{"compound": "Ag3SrAs2", "space_group": "C2/m", "system": "neutral V_Ag, Wyckoff position 4i (0.31, 0, 0.56), Ag-rich limit", "method": "r²SCAN", "formation energy of the unrelaxed defect [eV]": 0.39, "change in total magnetic moment [Bohr magnetons]": 0.0}
{"compound": "OsBaNa2O5", "space_group": "Immm", "method": "r²SCAN", "separation of the two highest valence bands in the VBM spin channel [eV]": 0.05}